Computed values

At the r²SCAN level, InNbTi in #12 shows a real part of the relative permittivity at 633 nm of 5.7 and an imaginary relative permittivity (2nk) at 633 nm of 22.